First-principles data

compound	space group	theory	theoretical excess of the least direct gap over the band gap by DD-RSH-CAM [eV]
MgZnSiO$_{4}$	Imma	DD-RSH-CAM with spin-orbit coupling	0.00